Simulation summary

Calculations on CoGaRuTi (F-43m, No. 216) with DFT (r2SCAN) yield a conventional cell volume (16 atoms) of 207.5 Å³.
Calculations on MgRb4Te9Ti4 (R3m, No. 160) with DFT (r2SCAN) yield a conventional cell volume (hexagonal axes, Z = 3) of 1762 Å³ and a volume per atom of 32.63 Å³.
Calculations on CrH2Ti2 (I4/mmm, No. 139) with DFT (r2SCAN) yield a conventional cell volume (Z = 2) of 98.36 Å³.
Calculations on IrPt (Pm-3m, No. 221) with DFT (PBE) yield a conventional cell volume of 30.72 Å³ and a number of atoms in the cell of 2.
With LAK, we obtain for KCuBi2O2Se2 (P-4m2) a conventional cell volume of 170.5 Å³ and a number of atoms in the cell of 8.
Calculations on RbNaSe2 (P63/mmc) with r2SCAN+rVV10 yield a conventional cell volume of 258.6 Å³, a number of formula units Z of 2 and a volume per atom of 32.33 Å³.
Calculations on In2O6SnSr (R-3, No. 148) with DFT (PBEsol) yield a conventional cell volume (hexagonal axes, Z = 3) of 464.5 Å³.
With DFT (r2SCAN), we obtain for CaAl5P3 (P21/m) a conventional cell volume of 1443 Å³, a number of atoms in the cell of 72 and a volume per atom of 20.04 Å³.
Calculations on hexagonal O3W (P6/mmm, No. 191) with r2SCAN+rVV10 yield a conventional cell volume (Z = 3) of 178.4 Å³.
With BEEF-vdW, we obtain for GeSSe3Sn (P3m1, No. 156) a conventional cell volume (6 atoms) of 160.7 Å³.
Calculations on CaO3Si (I4/mcm, No. 140) with DFT (r2SCAN) yield a conventional cell volume of 182.2 Å³ and a number of formula units Z of 4.
Calculations on LiMnBr3 (R3c) with r2SCAN+U+rVV10 yield a conventional cell volume (hexagonal axes, Z = 6) of 721.2 Å³.